DFT results

Task: estimate the r2SCAN+DMFT at 600 K result for O1 V1 in C2/m.
Answer: magnetic ions' share of the states at the poorer edge of the gap by DMFT, taken as 0 if there is no gap or a wide band sets it 0.00 %

Task: estimate the r2SCAN result for Ga3 Pt2 Ti3 in P-62m.
Answer: wavelength (dip in reflectance) 390 nm and reflectance (dip in reflectance) 45 %

Q: What does PET-MAD-S 1.6 (machine-learned potential) give for In1 N4 Sc1 Y2 in P4/mmm (-1.5% biaxial strain in (001), no Poisson relaxation)?
A: The energy relative to the unstrained cell is 8.291 meV/atom and the mean in-plane stress, positive in tension is -6.866 GPa.

Q: What does r2SCAN give for Fe2 O9 Tb4 in P21/c (remark: 4f moments left out)?
A: The net moment is 0.0 μB per atom.

Q: What does HSE06 give for Hf4Zr3GeO16 in P-42m?
A: The volume is 11 Å³ per atom.

Q: What does r2SCAN give for Si1 Zr5 in Cmmm?
A: The energy of formation is -0.2 eV per atom.

Q: What does r2SCAN+rVV10 give for Cd1 Sb2 in I4122?
A: The electron density of states mass is 0.15 m_e, the effective density of conduction states at 300 K is 1.5e+18 per cm³, the distance to the next conduction band is 2.50 eV, the hole mass is 0.31 m_e, the hole density of states mass is 0.32 m_e and the effective density of valence states at 300 K is 4.6e+18 per cm³.

Task: estimate the AM05 result for N_i× in Al1 N7 Sc6 in R-3 (28 atoms per supercell, pure elements as reference) (remark: doubtful: it includes the strain energy of another functional's geometry).
Answer: defect formation energy 2.7 eV